Calculations on conduction-band electrons in tetragonal KN₃ with r2SCAN+SOC yield a (PF/τ)_max (300 K, abs(S) ≥ 100 μV/K) of 5.6 ×10¹⁰ W/(m K² s).
Calculations on hole transport in cubic antiperovskite Ca₃GeO [Pm3̄m, #221] with r2SCAN+SOC (remark: The undoped crystal's own electrons and holes change the coefficient by 10 μV/K or more up to 10¹⁹ per cm³ at 600 K and up to 10¹⁹ at 900 K, and the second set's often at heavier doping and lower temperature too. Those values hang on the gap, and on giving electrons and holes the same relaxation time. r2SCAN usually makes a gap too narrow. HSE06 gives these bands a gap of 0.44 eV) yield a peak τ-scaled power factor σS²/τ at 300 K of 5.0 ×10¹⁰ W/(m K² s), a peak τ-scaled power factor σS²/τ at 600 K of 16 ×10¹⁰ W/(m K² s) and a peak τ-scaled power factor σS²/τ at 900 K of 32 ×10¹⁰ W/(m K² s).
Calculations on conduction-band electrons in scheelite-type CaMoO₄ [I4₁/a, #88] with r2SCAN+SOC yield a peak τ-scaled power factor σS²/τ at 300 K of 6.6 ×10¹⁰ W/(m K² s), a peak τ-scaled power factor σS²/τ at 600 K of 13 ×10¹⁰ W/(m K² s) and a peak τ-scaled power factor σS²/τ at 900 K of 16 ×10¹⁰ W/(m K² s).
Calculations on hole transport in cubic Fe₂TiSi [Fm3̄m, #225] with r2SCAN+SOC (remark: The undoped crystal's own electrons and holes change the coefficient by 10 μV/K or more up to 10¹⁸ per cm³ at 600 K and up to 10¹⁹ at 900 K, and the second set's often at heavier doping and lower temperature too. Those values hang on the gap, and on giving electrons and holes the same relaxation time) yield a peak τ-scaled power factor σS²/τ at 300 K of 8.6 ×10¹⁰ W/(m K² s), a peak τ-scaled power factor σS²/τ at 600 K of 34 ×10¹⁰ W/(m K² s) and a peak τ-scaled power factor σS²/τ at 900 K of 71 ×10¹⁰ W/(m K² s).
With HSE06+SOC, we obtain for conduction-band electrons in trigonal BiGaTeO₆ [P312, #149] a (PF/τ)_max (300 K, abs(S) ≥ 100 μV/K) of 4.8 ×10¹⁰ W/(m K² s).
With HSE06+SOC, we obtain for conduction-band electrons in rhombohedral CaMgIn₄S₈ [R3m, #160] a peak τ-scaled power factor σS²/τ at 300 K of 1.6 ×10¹⁰ W/(m K² s), a peak τ-scaled power factor σS²/τ at 600 K of 4.3 ×10¹⁰ W/(m K² s) and a peak τ-scaled power factor σS²/τ at 900 K of 7.6 ×10¹⁰ W/(m K² s).
With HSE06+SOC, we obtain for conduction-band electrons in triclinic CaWON₂ [P1, #1] a peak τ-scaled power factor σS²/τ at 300 K of 9.3 ×10¹⁰ W/(m K² s), a peak τ-scaled power factor σS²/τ at 600 K of 22 ×10¹⁰ W/(m K² s) and a peak τ-scaled power factor σS²/τ at 900 K of 32 ×10¹⁰ W/(m K² s).
With r2SCAN+SOC, we obtain for conduction-band electrons in rhombohedral SrBi₂ZrO₆ [R3, #146] a peak τ-scaled power factor σS²/τ at 300 K of 11 ×10¹⁰ W/(m K² s), a peak τ-scaled power factor σS²/τ at 600 K of 18 ×10¹⁰ W/(m K² s) and a peak τ-scaled power factor σS²/τ at 900 K of 20 ×10¹⁰ W/(m K² s).